Simulation summary

- cubic CoSn2 (cobalt distannide) in Fm-3m: r2SCAN meta-GGA energy above hull (E_hull) 58 meV/atom, cohesive energy of the solid 3.69 eV per atom, DOS at EF 0.56 per eV per atom, γ_bare 3.99 mJ/(mol K²), ρ 8.50 g cm⁻³, E_form (SOC) 0.059 eV per atom